| Crystal | Symmetry | System | Method | Result |
|---|---|---|---|---|
| C$_2$H$_4$P$_4$ | #9 | - | rVV10 | P-site bond distance averaged over the first neighbor shell 1.974 angstrom |
| NiAs-type IrSn | - | - | MACE-MPA-0 (machine-learned potential) | VRH shear modulus G 55.05 GPa; aggregate Young's modulus Y (VRH) 148.9 GPa; second-order elastic constant C$_{11}$ 194.7 GPa; second-order elastic constant C$_{12}$ 136.9 GPa; second-order elastic constant C$_{13}$ 140.4 GPa; second-order elastic constant C$_{33}$ 334.6 GPa |
| La8AsTe4S3 | R-3m | neutral La vacancy (next to 1 As, 2 S and 3 Te), 32-atom cell, from the pure elements | r2SCAN | ΔE$_f$ 2.63 eV |
| Pt$_5$GeSb | #123 | - | r2SCAN | magnitude of C$_Q$(Sb) 67.0 MHz; highest zero-field quadrupole resonance frequency of the Sb nuclei 20.1 MHz |
| La$_2$Ti$_2$O$_7$ | #36 | - | r2SCAN | electron Fröhlich coupling constant α 4.01; large electron polaron binding energy 272.6 meV; electronic dielectric constant used for the polaron calculation 5.15; static dielectric constant used in the polaron calculation 59.5; average LO phonon energy 66 meV |
| Mg$_2$MnO$_4$ | #65 | - | r²SCAN+U | hole mass parallel to the c-axis 3.3 m₀; m$_h$* (∥ b) 5.4 m₀; effective hole mass parallel to a 7.6 m₀ |
| ordered Ba$_{0.375}$Sr$_{0.5}$Ca$_{0.125}$ | #71 | - | r2SCAN | avg. Bader vol. (Ba) 53.0 Å^3; avg. Bader vol. (Sr) 62.3 Å^3; avg. Bader vol. (Ca) 67.8 Å^3 |
| BaLa$_2$ZnO$_5$ | #140 | - | r²SCAN + spin-orbit coupling | spin splitting of the valence band 0.00 meV; α (VB spin splitting) 0.00 eV Å; conduction-band spin splitting Δ$_c$ 0.00 meV; spin-splitting strength α in the conduction band 0.00 eV Å |
| Cr$_2$NiRu | #139 | - | r2SCAN | V/N 12.5 Å³/atom |
| CrKr2F10 | R-3m | - | r²SCAN+rVV10 | theoretical density 3.06 g/cm^3; decomposition energy ΔE$_d$ (compound minus competing phases) 29 meV/atom; E$_{coh}$ 2.15 eV atom⁻¹ |
| In2SnSe | Pmn21 | - | r2SCAN | V/N 33.2 Å³/atom |
| MgAs$_2$Te$_4$ | #166 | - | r²SCAN+rVV10 | bulk modulus K 36 GPa |